Computed values

Formula	Space group	Method	Remark	Mixing energy relative to In₄AlAs₃Sb₂ and In₄AlN₃Sb₂ in the Cm structure [meV per atom]
AlIn₄AsN₂Sb₂	No. 8	DFT (LDA)	doubtful: it includes the strain energy of another functional's geometry	61.63